First-principles data

| formula | symmetry | expt. | functional | band gap Eg neglecting spin-orbit coupling (r2SCAN) [eV] |
|---|---|---|---|---|
| monoclinic SiH₃F | P2₁/c | - | r²SCAN | 6.37 |
| monoclinic RbTaOI₄ | C2 | - | r²SCAN | 1.21 |
| cubic La₂Pd₂O₇ | Fd-3m | - | r²SCAN | 0.80 |
| monoclinic Sr₂SiO₄ | P2₁/m | - | r²SCAN | 5.26 |
| cubic Cs₄SrU₃O₁₂ | Im-3m | - | r²SCAN | 2.11 |
| monoclinic AgS₂ | Cc | - | r²SCAN | 1.82 |
| orthorhombic CsIn₂Sn₂Cl₇ | Imm2 | - | r²SCAN | 1.90 |
| Sr2Bi2O5 | Ima2 | - | r²SCAN | 2.16 |
| spinel ZnGa₂O₄ | Fd-3m | - | r²SCAN | 3.24 |
| monoclinic BiAsTe₃ | P2₁/m | - | r²SCAN | 0.68 |
| orthorhombic Na₄Be(NH₂)₆ | Fdd2 | - | r²SCAN | 2.76 |
| T2-MgAl2C2 | P-3m1 | - | r²SCAN | 2.12 |
| LiPbInCl6 | P-31c | - | r²SCAN | 3.53 |
| Cu2BeGeTe4 | I-4 | - | r²SCAN | 0.19 |
| trigonal Ba₂(BO₃)Br | P-3m1 | - | r²SCAN | 3.97 |
| tetragonal RbNa₂CuS₂ | I4/mmm | - | r²SCAN | 2.41 |
| monoclinic Mg₂BN₂Br | C2/c | - | r²SCAN | 3.97 |
| monoclinic BiScO₃ | - | - | r²SCAN | 3.23 |
| monoclinic Sb(HF₂)F₄ | C2/m | - | r²SCAN | 5.28 |
| Ba2PbWO6 | C2/m | - | r²SCAN | 2.25 |
| C10H4Br4N2 | Cc | - | r²SCAN | 3.41 |
| B1 RbF | - | band gap = 10.3 eV (NaCl structure) | r²SCAN | 6.37 |
| rhombohedral FrLuPo₂ | R-3m | - | r²SCAN | 1.38 |
| C10H13NaO9 | P-1 | - | r²SCAN | 5.37 |
| monoclinic PtSe₂Br₂ | C2/m | - | r²SCAN | 0.95 |
| In2Ta3Cl9 | C2/m | - | r²SCAN | 1.28 |
| cubic (NH₄)₂SnCl₆ | Fm-3m | - | r²SCAN | 2.81 |